With r2SCAN+U+rVV10, we obtain for Cu₂GaCl₆ (space group C2/m) an E above hull of 46 meV atom⁻¹ and a ρ of 3.15 g cm⁻³.